DFT results

Sr2NiCuN (P4/mmm) | r2SCAN | C<sub>11</sub> 117 GPa | C<sub>12</sub> 22.7 GPa | C<sub>13</sub> 33.1 GPa | C<sub>44</sub> 25.0 GPa | C<sub>66</sub> 23.0 GPa
P63/mmc Na3Sb(0001) on Pnma MoO3(100) | r2SCAN+rVV10 with HSE06 band edges | valence-band edge of the film above that of the substrate 2.95 eV | conduction-band edge of the film above that of the substrate 0.64 eV
fluorite-type SrF<sub>2</sub>(111)–Mo(110) interface | r2SCAN+rVV10 (remark: this method failed a lab check: a work of adhesion's change between two substrates) | work of interfacial separation per unit area 0.590 J/m^2 | work of adhesion W<sub>ad</sub> (at most 2γ_metal) 0.590 J/m^2 | wetting angle 146 degrees
Pt<sub>6</sub>Cu<sub>2</sub>Al (P4<sub>2</sub>/mnm) | r2SCAN | net magnetization 0.00 Bohr magnetons per atom
Th3P4-type La<sub>3</sub>S<sub>4</sub> | r2SCAN | minimum La–S interatomic distance 2.95 Å
PbGe3O8 (C2/m), +0.8% uniaxial strain along [010] | PBEsol (remark: doubtful: the gap is so narrow that the bands may be inverted) | m<sub>h</sub>* (harmonic average over directions) 1.524 m₀
Bi<sub>2</sub>Se<sub>3</sub>O<sub>10</sub>(11-1) (C2/c)/AgAlTe<sub>2</sub>(110) (I-42d) heterojunction | r2SCAN+rVV10 with HSE06 band edges | valence-band edge of the film above that of the substrate -3.51 eV
Hf<sub>2</sub>S<sub>2</sub>SeTe (Pm), Nb atom occupying a Hf lattice site (NbHf) (next to 2 S, 2 Se and 2 Te), 1 in every 8 substituted | PBEsol (remark: doubtful) | net spin magnetisation per cell 0.289 Bohr magnetons | maximum spin magnetic moment on a single atom 0.205 Bohr magnetons
Zr<sub>3</sub>NbAl<sub>2</sub>C<sub>2</sub> (P3m1) | r2SCAN | phonon-limited in-plane resistivity ρ<sub>ab</sub> at 300 K 32.41 micro-ohm cm | c-axis ρ<sub>e</sub>-ph at 300 K 58.98 micro-ohm cm | λ<sub>e</sub>-ph 0.375 | 300 K electron mean free path 6.243 nm
TaNb<sub>2</sub>O<sub>7</sub>F (Cmmm) | r2SCAN | hull distance 9 meV/atom | atomization energy per atom 6.80 eV/atom | ρ 6.22 g/cc | DFT+SOC formation energy -3.022 eV/atom
Mg2GeSe4 (Pnma), Mn on Mg's site, site 4a at 0 0 0 | r2SCAN with HSE06 band edges | zero-phonon line energy E<sub>ZPL</sub> for capture of an electron by the defect with charge +1 1.76 eV | reorganisation energy λ for electron capture by a centre of charge +1 0.40 eV | average phonon energy ⟨ħω⟩ for electron trapping at a defect of charge +1 24 meV | S (Huang–Rhys, lower bound) for e⁻ capture at q = +1 16.7 | luminescence peak if a centre of charge +1 captures an electron radiatively 1.36 eV
La<sub>3</sub>Ag<sub>2</sub>Zn (P4/mmm) | r2SCAN | electric field gradient (EFG) V<sub>zz</sub> at silver nuclei -0.36 ×10²¹ V/m² | Ag-site field-gradient asymmetry parameter 0.00 | electric field gradient (EFG) V<sub>zz</sub> at zinc nuclei 1.01 ×10²¹ V/m² | Zn-site field-gradient asymmetry parameter 0.00 | modulus of the zinc nuclear quadrupole coupling e²Qq/h 2.99 MHz | max. NQR freq. (Zn) 0.897 MHz
C<sub>14</sub>H<sub>6</sub>S<sub>4</sub> (C2/c) | r2SCAN+rVV10 | minimum C–H interatomic distance 1.08 Å | C–C nearest-neighbor distance 1.37 Å | minimum C–S interatomic distance 1.72 Å
SrLaFeRuO6 (Pc) | r2SCAN+U and HSE06 (remark: signs depend on the cell's orientation) | piezoelectric stress coefficient e<sub>11</sub> -0.29 C/m² | piezoelectric stress coefficient e<sub>12</sub> -0.37 C/m² | piezoelectric stress coefficient e<sub>13</sub> 0.02 C/m² | piezoelectric stress coefficient e<sub>15</sub> 0.08 C/m² | piezoelectric stress coefficient e<sub>24</sub> 0.06 C/m² | piezoelectric stress coefficient e<sub>26</sub> -0.23 C/m²
Mg5Pd4Au (P4/mmm) | r2SCAN (remark: metallic, and in good metals electrons carry most of the heat) | Pugh ratio (K/G) 3.81 | longitudinal speed of sound 4.22 km s⁻¹ | speed of sound (transverse waves) 1.86 km s⁻¹ | average speed of sound 2.10 km s⁻¹ | θ<sub>Debye</sub> 248 K | lower limit of lattice thermal conductivity 0.69 W/m·K
UTiI<sub>6</sub> (C2/m) | r2SCAN+U+rVV10 | C<sub>11</sub> 20.6 GPa | C<sub>12</sub> 5.1 GPa | C<sub>13</sub> 4.0 GPa | C<sub>22</sub> 20.4 GPa | C<sub>23</sub> 4.1 GPa | C<sub>33</sub> 44.2 GPa
Cd2Zn4STe2Se3 (Cm), -3% biaxial strain in the (001) plane, other dimensions held | HSE06 | calculated energy band gap 1.93 eV
Cu<sub>2</sub>GeTe<sub>3</sub> (Imm2) | r2SCAN+rVV10 | modulus of the germanium nuclear quadrupole coupling e²Qq/h 23.9 MHz | max. NQR freq. (Ge) 3.68 MHz
CaMg2Ti2O7 (Cmc21), at 600 K | r2SCAN | median free path ℓ of the phonons that carry heat 9.2 nm | median v<sub>g</sub> (heat carriers) 4.2 km s⁻¹ | median relaxation time τ of the heat carriers 1.8 ps
CoPd<sub>2</sub>Te<sub>6</sub> (P-31m) | r2SCAN+rVV10 | optical dielectric constant (real part, 633 nm) -8.4 | imaginary relative permittivity (2nk) at 633 nm 22
C<sub>26</sub>H<sub>42</sub>N<sub>4</sub> (P-1) | r2SCAN+rVV10 | C 2p PDOS per atom integrated over occupied states 2.9 | centre of gravity of the occupied C 2p states with respect to the top of the valence band -5.89 eV | H 1s PDOS per atom integrated over occupied states 0.7 | centre of gravity of the occupied H 1s states with respect to the top of the valence band -6.14 eV | N 2p PDOS per atom integrated over occupied states 3.2 | centre of gravity of the occupied N 2p states with respect to the top of the valence band -4.94 eV
Sc<sub>3</sub>PtCu<sub>2</sub>Al<sub>3</sub> (P-62m) | MS-B86bl | density of states N(E) averaged over approximately E<sub>F</sub> ± 0.2 eV 0.562 states/eV per atom
BaCuAl<sub>2</sub> (R-3m) | PBEsol | electrical resistivity at 300 K 31.3 micro-ohm cm
Cs3UCl6 (P21/c) | r2SCAN+U | volume 40.4 Å³ per atom